When O vacancy in SrSnSi3O9 (P-6c2) (site 6k at 0.42 0.29 0.25) is calculated with r²SCAN with HSE06 band edges (remark: further charges may be stable), the 0–0 transition energy for hole capture starting from charge state +1 is 2.89 eV, the E_rel (h⁺ capture at q = +1) is 1.95 eV, the average phonon energy for hole capture in charge state +1 is 62 meV, the Huang–Rhys factor S (lower bound, hole capture, q = +1) is 31.5, the ΔEb (classical, nonradiative hole capture, q = +1) is 0.11 eV and the PL peak position for radiative hole capture by the +1 charge state is 0.93 eV.
We ran r2SCAN on La6CoGe2S14 (P3) and found that its average La Bader charge is 1.95 e, its average Co Bader charge is 0.97 e, its average Ge Bader charge is 1.44 e and its average S Bader charge is -1.11 e.
We ran PBEsol on SrMoWS6 (C2) and found that its SrW2S6–SrMo2S6 mixing energy (C2/m endmembers as reference) is -1.430 meV atom⁻¹.
When ZnCo2Se4 (Fd-3m) is calculated with HSE06 + SOC, the Seebeck coefficient at zero doping and 600 K with 1/τ(E) ∝ DOS(E) is 475 uV/K and the Seebeck coefficient at zero doping and 900 K with 1/τ(E) ∝ DOS(E) is 347 uV/K.
When InAl2P3 (Cc) is calculated with r²SCAN+D3(BJ) (remark: doubtful: it includes the strain energy of another functional's geometry), the enthalpy of formation is -0.61 eV per atom.
When aluminium monoselenide (R-3m) is calculated with r²SCAN+rVV10, the energy separation ΔE to the next valence band is 1.49 eV.
When a V(Li)⁰ center in Li2RhO2F (P-3m1) (54 atoms per supercell) is calculated with r²SCAN+rVV10, the total magnetization of the cell is 1 μB and the largest local magnetic moment (spin contribution) is 0.097 μB.
We ran r2SCAN on Ni8PtP2 (Cm) and found that its R at λ = 450 nm is 52 %, its R at λ = 550 nm is 57 %, its R at λ = 633 nm is 61 % and its R at λ = 650 nm is 62 %.